Computed values

Calculations on AlB$_3$P$_2$Bi$_2$ (space group No. 35) with r2SCAN yield a unit-cell volume of 288.9 Å³, a number of formula units Z of 2 and a volume per atom of 18.06 Å³.
With r2SCAN+rVV10, we obtain for SrNi$_6$C$_2$ (space group No. 227) a unit cell volume (72 atoms) of 925.9 Å³.
Calculations on Ti$_6$CN$_5$ (space group No. 162) with rSCAN yield a cell volume (12 atoms) of 115.2 Å³.
Calculations on Ca$_7$La$_4$Ge$_6$ (space group No. 12) with r2SCAN yield a unit cell volume of 999.9 Å³ and a number of atoms in the cell of 34.
Calculations on AgZnGe (space group No. 216) with SevenNet-l3i5 (machine-learned potential) yield a volume of the conventional unit cell (12 atoms) of 237.4 Å³.
With SevenNet-l3i5 (machine-learned potential), we obtain for Zr$_2$Mo$_2$CN$_3$ (space group No. 44) a unit cell volume of 189.0 Å³ and a number of formula units Z of 2.
Calculations on Ca$_2$AuO$_2$Cl (space group No. 166) with PET-MAD-S 1.6 (machine-learned potential) yield a unit cell volume (hexagonal axes, Z = 3) of 342.0 Å³ and a volume per atom of 19.00 Å³.
With r2SCAN+rVV10, we obtain for Mg$_3$MoO$_6$ (space group No. 146) a cell volume (hexagonal axes, Z = 3) of 310.2 Å³ and a volume per atom of 10.34 Å³.
Calculations on ordered ZnSe$_{0.5}$S$_{0.5}$ (space group No. 186) with SevenNet-0 (machine-learned potential) yield a volume of the conventional unit cell of 175.2 Å³, a number of atoms in the cell of 8 and a volume per atom of 21.90 Å³.
Calculations on lanthanum metaborate (LaB$_3$O$_6$) (space group No. 5) with r2SCAN yield a unit cell volume (20 atoms) of 204.2 Å³.
With HSE06, we obtain for Gd$_2$Cu$_2$S$_5$ (space group No. 84) a cell volume of 373.7 Å³ and a number of formula units Z of 2.
Calculations on CoIrCuZn (space group No. 216) with PBEsol yield a cell volume V (16 atoms) of 198.4 Å³.
Calculations on ZrTi$_2$TaSi$_8$ (space group No. 25) with PBEsol yield a volume of the unit cell (Z = 1) of 176.2 Å³.
With PBEsol, we obtain for TmAu3 (space group Pmmn) a cell volume of 148.6 Å³ and a number of formula units Z of 2.
Calculations on Co$_8$RhPt (space group No. 83) with PET-OMat-S (machine-learned potential) yield a cell volume of 118.0 Å³ and a number of atoms in the cell of 10.
With r2SCAN+rVV10, we obtain for CsSc$_3$O$_5$ (space group No. 62) a volume of the conventional unit cell of 512.3 Å³, a number of formula units Z of 4 and a volume per atom of 14.23 Å³.